First-principles data

Formula & Symmetry & Method & Result \\
\hline
strontium nitrate & Pa-3 & revPBE+D3 & conventional cell volume (36 atoms) 493.2 Å³ \\
Sc4CuO7 & C2/m & r²SCAN & conventional cell volume (24 atoms) 263.6 Å³ \\